| crystal | space group | case | functional | calculated gap between filled and empty levels [eV] |
|---|---|---|---|---|
| aluminum scandium nitride AlSc4N5 | R-3m | neutral O interstitial defect (O_i), calculated in a cell of 40 atoms | rev-vdW-DF2 | 0.124 |
| In4PAs2Sb | Amm2 | - | r2SCAN | 0.025 |
| Ge3Si5 | P3m1 | substitutional Sb impurity at the Si site (Sb_Si) (site 3 of 5), substituted fraction x = 1/20 | PBE | 0.000 |
| SnO (tin(II) oxide) | - | substitutional As impurity at the O site (As_O) in a sheet, As doping level: 25% | PW91 | 0.000 |